r2SCAN run on paraelectric tin hypothiodiphosphate finished: specific isochoric heat capacity cv at T = 298 K = 0.441 J g⁻¹ K⁻¹